{"compound": "cristobalite-like boron orthophosphate", "method": "AM05", "conventional cell volume (12 atoms) [Å³]": 131.0, "volume per atom [Å³]": 10.92}